We ran r2SCAN on PtAgO3 [R-3, rhombohedral] and found that its Ag 4d contribution to N(E_F) in states per eV per Ag atom is 0.57, its Pt 5d contribution to N(E_F) in states per eV per Pt atom is 0.59 and its O 2p contribution to N(E_F) in states per eV per O atom is 0.43.

When AlFe2 [Pnma, orthorhombic] is calculated with r2SCAN, the Fe 3d contribution to N(E_F) in states per eV per Fe atom is 0.55 and the Al 3p contribution to N(E_F) in states per eV per Al atom is 0.23.